At the r2SCAN with spin–orbit coupling level, NaLi₂AsO₄ (Pmn2₁) shows a valence spin splitting of 0.00 meV and a conduction spin splitting of 0.00 meV.
At the r2SCAN with spin–orbit coupling level, Ba2Cu2TeSF2 (P4mm) shows a undoped Seebeck coefficient (a, 900 K) of -320 μV/K and a undoped Seebeck coefficient (c, 900 K) of -917 μV/K.